With PET-OMat-S (machine-learned potential), we obtain for V₂TaCN₂ (Cm) a cell volume V (Z = 2) of 115.9 Å³.
Calculations on CrSrP₂O₇ (P2₁/c) with r2SCAN+U yield a volume of the unit cell of 566.3 Å³ and a number of atoms in the cell of 44.